{"formula": "cubic K4Tl4Al6Si6O24ClF", "sg": "P23, No. 195", "xc": "r2SCAN", "unit-cell volume (Z = 1) [Å³]": 803.6, "volume per atom [Å³]": 17.47}
{"formula": "orthorhombic InAl4AsSb4", "sg": "Imm2, No. 44", "xc": "PBEsol", "unit-cell volume [Å³]": 579.4, "number of formula units Z": 2}
{"formula": "tetragonal Sc2AlN3", "sg": "I4/mmm, No. 139", "xc": "PBE", "unit-cell volume (12 atoms) [Å³]": 127.6, "volume per atom [Å³]": 10.64}
{"formula": "orthorhombic Hf2Co3Cu4", "sg": "Fmmm, No. 69", "xc": "r2SCAN", "unit-cell volume (Z = 4) [Å³]": 475.2}
{"formula": "RaPdCl6", "sg": "R-3m", "xc": "r2SCAN+rVV10", "unit-cell volume (hexagonal axes) [Å³]": 616.6, "number of atoms in the cell": 24}
{"formula": "Li2Ca(CO3)2", "sg": "R-3", "xc": "r2SCAN+rVV10", "unit-cell volume (hexagonal axes) [Å³]": 342.9, "number of atoms in the cell": 33}
{"formula": "triclinic BBi", "sg": "P-1, No. 2", "xc": "r2SCAN+rVV10", "unit-cell volume [Å³]": 525.1, "number of atoms in the cell": 24}
{"formula": "rhombohedral ZrSiC2", "sg": "R3m, No. 160", "xc": "SevenNet-l3i5 (machine-learned potential)", "unit-cell volume (hexagonal axes) [Å³]": 166.9, "number of atoms in the cell": 12, "volume per atom [Å³]": 13.91}
{"formula": "tetragonal Pb2SeS", "sg": "P4/mmm, No. 123", "xc": "PBE", "unit-cell volume [Å³]": 114.2, "number of formula units Z": 1}
{"formula": "monoclinic ordered NbTiSe2.5Te1.5", "sg": "Pm, No. 6", "xc": "r2SCAN+D3(BJ)", "unit-cell volume (12 atoms) [Å³]": 290.4, "volume per atom [Å³]": 24.20}
{"formula": "orthorhombic BaSi", "sg": "Cmcm, No. 63", "xc": "r2SCAN", "unit-cell volume [Å³]": 506.4, "number of atoms in the cell": 16}
{"formula": "tetragonal IrRhAl2", "sg": "P4/mmm, No. 123", "xc": "PBE", "unit-cell volume (Z = 1) [Å³]": 54.51}